First-principles data

PBEsol predicts that orthorhombic Pd3Zn [Imm2, orthorhombic] has an atomic volume of 14.2 Å3/atom. r2SCAN predicts that orthorhombic ScZr2NiIr2Al3 [Amm2, orthorhombic] has a ρ × λ (worst axis) of 31.0 ×10⁻¹⁶ Ω m². HSE06 predicts that Zr2Ti2SiGe [Imma] has a computed energy gap of 0.00 eV. r²SCAN+rVV10 predicts that CaIn4SnS8 [R3m] has a mean onsite force constant of the calcium atoms of 109 N/m, a mean onsite force constant of the indium atoms of 106 N/m, a mean onsite force constant of the tin atoms of 96 N/m and a mean onsite force constant of the sulfur atoms of 97 N/m.